LaPt2Ga2 in I4/mmm was studied in r²SCAN, where its volume of the unit cell (10 atoms) equals 195.6 Å³.
YSbSe in P4/nmm was studied in r²SCAN, where its unit cell volume equals 152.6 Å³ and its number of atoms in the cell equals 6.
TaZr2C3 in P4/nmm, No. 129 was studied in GGA-PBEsol, where its unit-cell volume (12 atoms) equals 144.9 Å³ and its volume per atom equals 12.08 Å³.
Within r²SCAN+U, KMo2(PO4)3 in Pbcn is found to have a unit-cell volume of 956.9 Å³ and a number of atoms in the cell of 72.
Within GGA-PBE, LaYAl2O6 in R32, No. 155 is found to have a unit cell volume (hexagonal axes, 30 atoms) of 323.7 Å³ and a volume per atom of 10.79 Å³.
W4Re in R-3m, No. 166 was studied in SCAN, where its unit-cell volume (hexagonal axes, Z = 3) equals 228.8 Å³.
Within r²SCAN, GaAl5As6 in Pmm2, No. 25 is found to have a volume of the conventional unit cell of 274.2 Å³ and a number of formula units Z of 1.
Within SevenNet-0 (machine-learned potential), Mo8Ni in I4/mmm, No. 139 is found to have a unit cell volume of 277.4 Å³ and a number of atoms in the cell of 18.
ordered Cs0.25K0.25Rb0.5MgSb in I4mm, No. 107 was studied in PET-OMat-S (machine-learned potential), where its volume of the conventional unit cell (24 atoms) equals 842.2 Å³ and its volume per atom equals 35.09 Å³.
Within CHGNet 0.3.0 (machine-learned potential), A-gadolinia is found to have a volume of the unit cell of 72.52 Å³ and a number of atoms in the cell of 5.
Within DFT-LDA, AgNCO in P21/m, No. 11 is found to have a conventional cell volume of 108.3 Å³ and a number of atoms in the cell of 8.
Within SevenNet-0 (machine-learned potential), ScInGa2O6 in Cm is found to have a unit cell volume (20 atoms) of 250.2 Å³.
Within r²SCAN+rVV10, KAs2Se4 in P-1 is found to have a unit-cell volume of 373.9 Å³ and a number of formula units Z of 2.
Within MACE-MPA-0 (machine-learned potential), InTiF4 in P-43m, No. 215 is found to have a unit cell volume (Z = 1) of 133.8 Å³ and a volume per atom of 22.30 Å³.
YRh3B2 in P6/mmm was studied in SOGGA, where its cell volume (6 atoms) equals 76.54 Å³.
K2AgTaS4 in Fddd, No. 70 was studied in GGA-PBE, where its conventional cell volume (Z = 8) equals 1871 Å³.
KHg2Ga2 in I4/mmm, No. 139 was studied in GGA-PBE, where its unit cell volume (10 atoms) equals 273.6 Å³ and its volume per atom equals 27.36 Å³.
Within rVV10, La3Si2 in P4/mbm is found to have a cell volume V of 284.7 Å³, a number of atoms in the cell of 10 and a volume per atom of 28.47 Å³.
Within MACE-MPA-0 (machine-learned potential), Mn2Ir3Pt3B2 in P4mm, No. 99 is found to have a unit cell volume (Z = 1) of 140.2 Å³.
Within vdW-DF, Sr2Au2Zn3Si3 in C2, No. 5 is found to have a cell volume V (20 atoms) of 436.2 Å³.
Within r²SCAN, Pt2HgCd in P4/mmm, No. 123 is found to have a conventional cell volume of 69.12 Å³ and a number of formula units Z of 1.
Within DFT-LDA, TiW3 in P4/mmm, No. 123 is found to have a conventional cell volume of 61.12 Å³ and a number of atoms in the cell of 4.
Within r²SCAN, In4Te3S in Pm, No. 6 (remark: doubtful: it relaxed to a cell whose proportions differ from the given one's by over 8%) is found to have a unit cell volume of 253.1 Å³ and a number of formula units Z of 1.
Within vdW-DF3-opt2, PbVO2(SeO3)F in Pbca, No. 61 is found to have a conventional cell volume of 1035 Å³ and a number of atoms in the cell of 72.
Fe3Co5B4 in Amm2, No. 38 was studied in PET-OMat-S (machine-learned potential), where its volume of the unit cell (Z = 2) equals 211.0 Å³.
Ag2CoF6 in P42/mnm was studied in r²SCAN+U, where its conventional cell volume equals 249.8 Å³, its number of formula units Z equals 2 and its volume per atom equals 13.88 Å³.
Within r²SCAN, Nb3N4 in Pm-3m, No. 221 is found to have a unit cell volume of 78.89 Å³, a number of atoms in the cell of 7 and a volume per atom of 11.27 Å³.
Within HSE, IrRh3P4S4 in R3, No. 146 is found to have a cell volume V (hexagonal axes, 36 atoms) of 535.6 Å³ and a volume per atom of 14.88 Å³.
Within HSE, CaLaGaGe in Amm2, No. 38 is found to have a conventional cell volume of 213.2 Å³ and a number of atoms in the cell of 8.
Within r²SCAN+U, CuPO3F (copper monofluorophosphate) in P-1, No. 2 is found to have a unit cell volume (36 atoms) of 478.8 Å³.
Mo7Tc2Pb in Cmcm, No. 63 was studied in r²SCAN+rVV10, where its unit cell volume equals 662.0 Å³ and its number of atoms in the cell equals 40.
Within r²SCAN, B2 nickel monoaluminide in Pm-3m, No. 221 is found to have a volume of the conventional unit cell of 23.48 Å³ and a number of formula units Z of 1.